Calculated properties

## rhombohedral MgPtO3 [R-3, rhombohedral]
a fit to the RPA's screening (on r2SCAN's bands) results
inverse range of the screening: 1.43 Å⁻¹

## orthorhombic Sc2TiO5 [Cmcm, orthorhombic]
a fit to the RPA's screening (on r2SCAN's bands) results
inverse range of the screening: 1.38 Å⁻¹

## trigonal Li2AcInSe4 [P3121, trigonal]
a fit to the RPA's screening (on r2SCAN's bands) results
inverse range of the screening: 1.16 Å⁻¹

## tetragonal CsBa2SiO4F [I4/mcm, tetragonal]
a fit to the RPA's screening (on r2SCAN's bands) results
inverse range of the screening: 1.37 Å⁻¹